OTi₃Zn in Pm-3m / r2SCAN / largest atom-resolved magnetic moment: 0.38 μB / saturation magnetization: 0.00 T / magnitude of the spin polarisation P at the Fermi energy: 0.00 % / FM stabilisation energy against the most favourable competing order: -9 meV per magnetic atom